First-principles data

Compound	Symmetry	Case	Theory	Remark	Formation energy [eV]
Y6VO12	R-3	Va_O⁰ (next to 1 V), 38-atom host supercell, chemical potentials taken from the elemental phases	PBEsol	-	-0.62
HfZrNbS6	-	neutral Hf vacancy in a sheet, 36-atom cell, from the pure elements	HSE06	doubtful: it includes the strain energy of another functional's geometry	4.42
La3Pd4Ge4	Immm	Va_La⁰, 4j, frac. coords. 0.5 0 0.35, μ_La at the La-rich limit	r2SCAN	-	4.27
dihafnium nitride	P-3m1	Va_Hf⁰, Hf-rich limit	r2SCAN	-	4.00
CdHg6Te7	Cm	neutral Hg vacancy (site 6 of 6), 42-atom cell, from the pure elements	MS0	doubtful: it includes the strain energy of another functional's geometry	1.87
Ba3Au2Zn2P4	P-3m1	neutral Au vacancy, 33-atom cell, from the pure elements	r2SCAN+SOC	doubtful: it includes the strain energy of another functional's geometry	0.84
SrIr5Zn7	C2	neutral Zn vacancy (next to 4 Ir, 1 Sr and 5 Zn), 26-atom cell, from the pure elements	r2SCAN	-	1.16
Ti3SnH	Pm-3m	Va_H⁰, 35-atom host supercell, chemical potentials taken from the elemental phases	r2SCAN	-	1.02
Hf2Pd	Fd-3m	neutral Pd interstitial, 24-atom cell, Hf-rich	r2SCAN	-	1.80
PrNiIn4	Cmcm	Va_Ni⁰, Ni-rich limit	r2SCAN	-	0.63
Nb6Mo5Al	C2/m	Va_Mo⁰ (site 3 of 3), 24-atom host supercell, chemical potentials taken from the elemental phases	HSE06	doubtful: it includes the strain energy of another functional's geometry	3.09
InCuGa2O4	C2/m	Ga_Cu⁰, 32-atom host supercell, chemical potentials taken from the elemental phases	PET-OMAD-S (machine-learned potential)	-	-0.89
Ba3FeSn2O9	P-3m1	Va_Ba⁰ (site 1 of 2), 30-atom host supercell, chemical potentials taken from the elemental phases	SOGGA	doubtful: it includes the strain energy of another functional's geometry	8.51
In7As3Sb4	Cm	In_As⁰ (site 2 of 3), 42-atom host supercell, chemical potentials taken from the elemental phases	r2SCAN+D4	doubtful: it includes the strain energy of another functional's geometry	1.82
BaPd5Au7	C2	neutral Au vacancy (next to 7 Au, 1 Ba and 6 Pd), 26-atom cell, from the pure elements	PBEsol	-	1.15
K2CdPbO4	P2/m	neutral Pb vacancy, 32-atom cell, from the pure elements	MS0	doubtful: it includes the strain energy of another functional's geometry	7.19
Zr3TiTe8	C2/m	F_i⁰, 24-atom host supercell, chemical potentials taken from the elemental phases	rVV10	-	-2.18
gamma-Ca2SiO4	Pnma	neutral O vacancy, site 8d at 0.16 0.56 0.3, O-rich	r2SCAN	-	6.36
ScRhCu2	P4/mmm	Rh_Cu⁰, 32-atom host supercell, chemical potentials taken from the elemental phases	PBEsol	-	-0.97
Sn2GeSi	Cm	Ge_Si⁰ (site 1 of 3), 24-atom host supercell, chemical potentials taken from the elemental phases	HSE06	doubtful: it includes the strain energy of another functional's geometry	-0.16
monoclinic CuNb2O6	P21/c	neutral O vacancy, site 4e at 0.44 0.08 0.84, O-rich	r2SCAN	-	3.67
LaTl2P2S7	C2/m	Va_P⁰ (next to 4 S), 24-atom host supercell, chemical potentials taken from the elemental phases	HSE06	doubtful: it includes the strain energy of another functional's geometry	3.69
NbAlC	P4/nmm	Va_C⁰, 48-atom host supercell, chemical potentials taken from the elemental phases	HSE06	doubtful: it includes the strain energy of another functional's geometry	0.23
Hf6FeGe2	P31m	Hf_i⁰, 27-atom host supercell, chemical potentials taken from the elemental phases	HSE06	doubtful: it includes the strain energy of another functional's geometry	3.51
Ba2Cu4GeSb3	P-4m2	Va_Cu⁰ (site 3 of 3), 30-atom host supercell, chemical potentials taken from the elemental phases	AM05	doubtful: it includes the strain energy of another functional's geometry	0.47
Sc3HfZn4	P4/mmm	Va_Sc⁰ (site 1 of 2), 32-atom host supercell, chemical potentials taken from the elemental phases	PBEsol	-	2.23
magnesium scandium sulfide thiospinel	-	Va_S⁰, S-rich limit	r2SCAN	-	4.65
InGa7P5As3	Pm	neutral As-on-P antisite (site 3 of 5), 32-atom cell, from the pure elements	SevenNet-0+D3(BJ) (machine-learned potential)	-	0.13